First-principles data

When RbLuCdTe₃ (space group Cmcm) is calculated with r2SCAN+rVV10, the Bader partial charge averaged over Rb sites is 0.80 e, the Bader partial charge averaged over Lu sites is 1.83 e, the Bader partial charge averaged over Cd sites is 0.47 e and the Bader partial charge averaged over Te sites is -1.04 e.

When AgPuH₂Cl₈ (space group P1̄) is calculated with r2SCAN+rVV10 shifted to the HSE06 gap, the 589 nm refractive index for polarization 3° off the c-axis is 0.99, the n (λ = 589 nm, E at 11° to b) is 2.01 and the refractive index for 589 nm light polarised at an angle of 13° to the a-axis is 2.23.

When La₃SiSb (space group Cmmm) is calculated with r2SCAN+rVV10 (remark: metallic, and in good metals electrons carry most of the heat), the K/G is 1.84, the longitudinal sound velocity is 4.01 km/s, the transverse wave speed cT is 2.25 km/s, the average sound velocity is 2.51 km/s, the θ_Debye is 238 K and the minimum lattice thermal conductivity is 0.48 W m-1 K-1.

We ran r2SCAN+rVV10 on the MgO(100) (Fm3̄m)/AlAs(110) (F4̄3m) interface and found that its W_sep is 0.53 J m⁻², its shortest interfacial contact distance is 1.88 angstrom and its interfacial dipole energy is -2.23 eV.

When Cs₄RbReO₆ (space group C2/m) is calculated with DFT (r2SCAN), the density-of-states mass of conduction electrons is 1.1 m0, the 300 K effective density of conduction-band states NC is 3e+19 cm^-3, the ΔE to next CB is 0.32 eV, the hole effective mass mp* is 6.2 m0, the mh* (DOS) is 7.8 m0 and the NV (300 K) is 5.5e+20 cm^-3.

When CsNaSeO₄ (space group P6₃) is calculated with DFT (r2SCAN), the effective mass of electrons is 0.56 m0.

We ran HSE06 + spin-orbit coupling on holes in K₂LiBO₃ (space group C2) (remark: The holes are so heavy that they may hop rather than move in bands, which the calculation assumes) and found that its S at carrier concentration 1e+18 cm⁻³ and T = 600 K is 821 μV/K, its S at carrier concentration 1e+19 cm⁻³ and T = 600 K is 622 μV/K, its S at carrier concentration 1e+20 cm⁻³ and T = 600 K is 424 μV/K and its S at carrier concentration 1e+21 cm⁻³ and T = 600 K is 222 μV/K.

We ran DFT (r2SCAN) on Hf4SiC2S (space group P-6m2) and found that its heat of formation is -1.2 eV atom⁻¹.